Simulation summary

Q: What does DFT-r2SCAN give for Mg2PdZn (Cmcm, #63)?
A: The modulus of rigidity (G) is 33.8 GPa, the Young's modulus of elasticity is 88.3 GPa, the ν is 0.31, the crystal density is 5.37 g/cm3, the bulk modulus under hydrostatic loading is 75.3 GPa and the AU is 0.21.